First-principles data

CdHgSSe in R3m | PET-MAD-S 1.6 (machine-learned potential) | unit cell volume (hexagonal axes): 330.0 Å³ | number of formula units Z: 3
CaNiMoO6 in P-1 | r²SCAN+U | unit cell volume (36 atoms): 432.0 Å³
Ge3As4 in P-43m | PET-OMat-S (machine-learned potential) | unit cell volume: 169.3 Å³ | number of atoms in the cell: 7
sulvanite-type copper niobium sulfide | r²SCAN+D3(BJ)-ATM | unit cell volume: 161.4 Å³ | number of formula units Z: 1
Ba2CrOsO6 in P-3m1 | r²SCAN+U | unit cell volume: 396.0 Å³ | number of formula units Z: 3
NiAs-type PtSn | DFT-PBE | unit cell volume: 83.53 Å³ | number of atoms in the cell: 4
Hg3(SO4)S2 in Cm | rev-vdW-DF2 | unit cell volume (Z = 2): 436.4 Å³ | volume per atom: 21.82 Å³
BeMn3Se4 in Cm | DFT-HSE06 | unit cell volume (16 atoms): 376.1 Å³
Ag2HgGeS3Te in Cm | r²SCAN-L | unit cell volume (16 atoms): 403.9 Å³
Sc3In2Al in P4/mmm | AM05 | unit cell volume: 124.4 Å³ | number of atoms in the cell: 6 | volume per atom: 20.73 Å³
Li8TaNb7O24 in R3 | PBE0 | unit cell volume (hexagonal axes): 1262 Å³ | number of formula units Z: 3 | volume per atom: 10.52 Å³
AgIn in P4/nmm | DFT-PBEsol | unit cell volume: 81.45 Å³ | number of formula units Z: 2 | volume per atom: 20.36 Å³
CsK3BeBi2 in R3m | DFT-PBEsol | unit cell volume (hexagonal axes, 21 atoms): 912.6 Å³
Hg2SnS2Te in I4/mmm | DFT-r2SCAN | unit cell volume: 301.2 Å³ | number of formula units Z: 2 | volume per atom: 25.10 Å³
Mn4Rh4Ir3RuSi4 in P-43m | DFT-r2SCAN | unit cell volume (16 atoms): 211.5 Å³
orthorhombic strontium dihydride | vdW-DF-cx | unit cell volume (12 atoms): 173.8 Å³ | volume per atom: 14.48 Å³
nickel monogermanide in P213 | DFT-r2SCAN | unit cell volume: 101.9 Å³ | number of atoms in the cell: 8 | volume per atom: 12.74 Å³
Ru2IrO5 in Pmn21 | DFT-r2SCAN | unit cell volume (80 atoms): 866.4 Å³
PbCrVO5 in C2/c | r²SCAN+U | unit cell volume (32 atoms): 424.0 Å³
LaHfP2 in R-3m | DFT-r2SCAN | unit cell volume (hexagonal axes): 263.5 Å³ | number of formula units Z: 3
ThCr2Si2-type BaPd2As2 | DFT (LDA) | unit cell volume (10 atoms): 200.0 Å³ | volume per atom: 20.00 Å³
AgNi3Al4 in P4/mmm | rVV10 | unit cell volume: 106.6 Å³ | number of formula units Z: 1 | volume per atom: 13.33 Å³
LaHgO2Br in P21/m | DFT-r2SCAN | unit cell volume: 204.7 Å³ | number of formula units Z: 2
Tl2AsBi in I-42d | DFT-HSE06 | unit cell volume: 564.7 Å³ | number of atoms in the cell: 16 | volume per atom: 35.29 Å³